Computed values

* CaLa3Ru (P1): r²SCAN E_form -0.18 eV/atom
* Sn3PdBa (#107): GGA-PBEsol E_form -0.71 eV/atom
* Bi2ZnZr6 (#189): optB88-vdW (remark: doubtful: it includes the strain energy of another functional's geometry) E_form -0.31 eV/atom
* HfMoPtS6 (P3m1): LDA E_form -0.96 eV/atom
* Ni2Ir3GeSi4 (#38): LDA (remark: doubtful: it includes the strain energy of another functional's geometry) E_form -0.34 eV/atom
* BiAgEu (#194): r2SCAN+rVV10 E_form -0.69 eV/atom
* Co4Pt3Ni (Immm): r2SCAN-L (remark: doubtful: it includes the strain energy of another functional's geometry) E_form -0.07 eV/atom
* Ge3As2P (#12), sheet, thickness 1 layer: vdW-DF2 (remark: doubtful: it includes the strain energy of another functional's geometry) E_form 0.13 eV/atom
* In4YI7 (#12): r2SCAN+rVV10 E_form -0.82 eV/atom
* rock salt LiF: optB86b-vdW E_form -3.08 eV/atom; vs measured: formation enthalpy -147.45 kcal/mol (single crystal, 298.15 K)
* W2Rh3Ir3 (Pm): r²SCAN E_form -0.33 eV/atom
* AgTaZr (#129): MS2 E_form -0.07 eV/atom
* CaMg2S3 (P-3m1): PBEsol+D3 (remark: doubtful: it includes the strain energy of another functional's geometry) E_form -1.88 eV/atom
* MnMoP (#11): r²SCAN E_form -0.49 eV/atom
* IrNb3S8 (C2/c): r2SCAN+rVV10 E_form -1.01 eV/atom
* MnCr8 (#139): r²SCAN E_form 0.02 eV/atom